First-principles data

1. monoclinic Tm5AsS5 (C2/m): r2SCAN, from the Fermi surface average unscreened plasma frequency 4.05 eV
2. monoclinic CsVP2O7 (P2_1/c): r2SCAN with spin–orbit coupling spin magnetization 0.15 T